{"compound": "Nb3NiRu2", "space_group": "Cmmm", "method": "r²SCAN", "states at the Fermi level per eV per atom of its element (Nb 4d)": 0.55, "states at the Fermi level per eV per atom of its element (Ni 3d)": 0.34, "states at the Fermi level per eV per atom of its element (Ru 4d)": 0.35}